Calculated properties

Crystal & Space group & Functional & Calculated electronic band gap [eV] \\
\hline
MgScIrCu & F-43m & DFT-HSE06 & 0.0 \\